Computed values

Calculations on CdRbCsF$_{4}$ (I4mm) with DFT (r2SCAN) yield a cell volume (14 atoms) of 283.4 Å³ and a volume per atom of 20.24 Å³.